* tetragonal Fe3Ba5F19 (I4/m): r2SCAN+U hull distance 0.0 meV atom⁻¹, density ρ 4.76 g/cm³
* monoclinic Si6C5Ge (Pm): optB86b-vdW density of electronic states g(E) within roughly 0.4 eV on either side of the Fermi level 0.084 states/eV per atom
* monoclinic In4P6N12S (Cm): r2SCAN with spin–orbit coupling (remark: The undoped crystal's own electrons and holes change the coefficient by 10 μV/K or more up to 10¹⁹ per cm³ at 900 K, and the second set's often at heavier doping and lower temperature too. Those values hang on the gap, and on giving electrons and holes the same relaxation time. r2SCAN usually makes a gap too narrow. HSE06 gives these bands a gap of 1.52 eV) thermopower S (undoped, T = 600 K) -103 μV/K, thermopower S (undoped, T = 900 K) -73 μV/K
* tetragonal Ni2TiSc (P4/mmm): PET-OMat-S (machine-learned potential) lowest ω_opt(Γ) (< 0 if imaginary) 125.6 cm⁻¹
* orthorhombic CrGd2SbO7 (Imma): r2SCAN+U hull distance 0.0 meV atom⁻¹, density ρ 7.35 g/cm³, spin-orbit-corrected formation energy per atom -2.904 eV per atom
* orthorhombic In5Ag4Ba2 (Fmmm): r2SCAN meta-GGA single-crystal elastic constant C11 68.9 GPa, single-crystal elastic constant C12 33.0 GPa, single-crystal elastic constant C13 42.3 GPa, single-crystal elastic constant C22 60.9 GPa, single-crystal elastic constant C23 44.6 GPa, single-crystal elastic constant C33 77.4 GPa
* rhombohedral GaCuF6 (R-3): r2SCAN and HSE06 highest polar longitudinal optical phonon frequency 650 cm⁻¹
* monoclinic Ba6Sb2PCl3 (C2/m): r2SCAN+rVV10 V/N 37.8 Å^3/atom
* monoclinic ZnK3B5O10 (P21/c): r2SCAN shifted to the HSE06 gap refractive index at 589 nm for light polarized along c 1.54, n(589 nm) for E ⊥ bc 1.55, nb(589 nm) 1.55
* triclinic C11H16Cl2HgN4 (P-1): r2SCAN+rVV10 mean atoms-in-molecules (AIM) charge on N -0.83 e, mean atoms-in-molecules (AIM) charge on H 0.06 e, mean atoms-in-molecules (AIM) charge on Hg 0.94 e, mean atoms-in-molecules (AIM) charge on C 0.23 e, mean atoms-in-molecules (AIM) charge on Cl -0.57 e
* rhombohedral InZnPd6Ba2 (R-3): r2SCAN meta-GGA Drude plasma energy ħΩ_p 2.88 eV, square root of the mean-square Fermi velocity 4.09 ×10⁵ m/s, ρ·λ 26.2 ×10⁻¹⁶ Ω m², ħω_p,min 2.13 eV, ωp,max 3.19 eV, ρλ along the most favorable axis 22.0 ×10⁻¹⁶ Ω m²
* rhombohedral CrMn4F10 (R-3m): r2SCAN+U mean atoms-in-molecules (AIM) charge on Mn 1.67 e, mean atoms-in-molecules (AIM) charge on Cr 1.64 e, mean atoms-in-molecules (AIM) charge on F -0.83 e
* tetragonal ScLaGe(101) surface (I4/mmm), top layer La, then Sc and, on the other side, top layer Ge, then Sc: r2SCAN meta-GGA mean E_surf 1.29 J m⁻², mean direction-averaged surface stress (tensile positive) 1.2 N/m
* trigonal GaBiTeO6 (P-31c): r2SCAN meta-GGA modulus of rigidity 69.8 GPa, tensile modulus 181 GPa, Poisson coefficient 0.30, density ρ 7.21 g/cm³, K 147 GPa, elastic anisotropy index Aᵁ 0.69
* orthorhombic SnGaCa2 (Amm2): r2SCAN meta-GGA interband imaginary permittivity ε″ at 3 eV 13, interband imaginary permittivity ε″ at 5 eV 6.4
* rhombohedral W2Zn2SrRa3O12 (R3m): r2SCAN meta-GGA hole eff. mass (ab plane) 1.3 m_0, effective hole mass along the crystallographic c axis 1.4 m_0
* monoclinic C30H18 (P21/c), at 4 GPa: rVV10 conduction-band effective mass 1.52 m_0
* ZnInAsTe (R3m): r2SCAN+rVV10 rms thermal displacement of Te atoms parallel to c at 298 K 0.104 Å, rms thermal displacement of Te atoms normal to the c axis at 298 K 0.107 Å
* tetragonal SnPd2Ti(100) surface (I4/mmm), 4.3 Å film: HSE06 hybrid DFT (remark: doubtful: it includes the strain energy of another functional's geometry) surface formation energy 1.46 J m⁻²
* beta-zinc pyrovanadate (C2/m), p-type conduction: HSE06 with spin–orbit coupling maximum PF/τ at room temperature 15 ×10¹⁰ W/(m K² s), maximum PF/τ at 600 K 36 ×10¹⁰ W/(m K² s), maximum PF/τ at 900 K 45 ×10¹⁰ W/(m K² s)
* tetragonal GaAu4Ba2Ge3 (P-4m2): DFT (PBEsol) theoretical electronic band gap 0.00 eV
* bixbyite indium sesquioxide, Zn_In–F_i complex: HSE06 hybrid DFT (remark: Zn_In–F_i(+1) can rearrange into a lower defect; Zn_In–F_i can rearrange into a lower defect) spin magnetic moment in the +1 charge state 3 Bohr magnetons
* monoclinic V2CaO4 (P21/c), V 2p3/2 photoelectron line: r2SCAN+U binding energy EB (E_VBM = 0) 514.59 eV
* tetragonal In5PdIr4 (P4/mmm): r2SCAN meta-GGA (remark: metallic, and in good metals electrons carry most of the heat) B/G ratio 2.73, compressional wave velocity 4.36 km s⁻¹, transverse wave speed cT 2.16 km s⁻¹, average sound velocity 2.43 km s⁻¹, TD 281 K, κ_min 0.73 W m-1 K-1